Simulation summary

Li2BaAs2 (I4/mmm), temperature: 600
functional: self-consistent phonons (a learned potential corrected by r²SCAN, on DFT's structure as the potential relaxed it when warm)
SCPH lowest static phonon frequency of the superlattice at 600 K with an interatomic potential corrected to the r2SCAN level: 38 cm⁻¹
static frequency of the softest cell-doubling mode at 600 K (SCPH, r2SCAN-corrected potential): 56 cm⁻¹
static-limit frequency of the softest q = 0 optical phonon at 600 K from SCPH with a machine-learned force field corrected to r²SCAN: 75 cm⁻¹
lowest optical phonon frequency at q = 0 in the static limit, if the mode is polar, at 600 K from SCPH with a machine-learned potential corrected to r2SCAN: 75 cm⁻¹
SCPH anharmonicity parameter σ at T = 600 K with quantum nuclear motion, using an interatomic potential corrected to the r2SCAN level: 0.34
vibrational free energy at 600 K from SCPH with an r2SCAN-corrected potential: -144.7 meV per atom